First-principles data

rock-salt lead monoselenide in Fm-3m, hydrogen at an interstitial site, growth conditions giving the lowest defect formation energy; r2SCAN+rVV10 with HSE06 band edges; defect formation enthalpy with the Fermi energy at midgap: 1.68 eV
triclinic BaPt6B3 in P1; DFT-r2SCAN; EFG tensor eigenvalue Vzz for Ba: 5.19 ×10²¹ V/m²; asymmetry parameter η of the Ba EFG tensor: 0.53; magnitude of CQ(Ba): 29.6 MHz; highest zero-field quadrupole resonance frequency of the Ba nuclei: 15.5 MHz